Formula & Space group & Method & Onset of opposite-spin states below the top of the valence band [eV] & Spin splitting between the conduction band edges [eV] \\
\hline
Na3UF7 & Cm & r2SCAN+U & 3.49 & 0.90 \\
triclinic Al$_{8}$Fe$_{3}$Mg$_{9}$Si$_{12}$O$_{48}$ & P1, no. 1 & r2SCAN+U & 0.02 & 0.04 \\
cubic Sn$_{4}$Cu$_{3}$CaO$_{12}$ & Im$\bar{3}$, no. 204 & r²SCAN & 0.50 & 0.03 \\
monoclinic VCs$_{3}$F$_{6}$ & P2$_{1}$/c, no. 14 & r2SCAN+U & 3.46 & 1.22 \\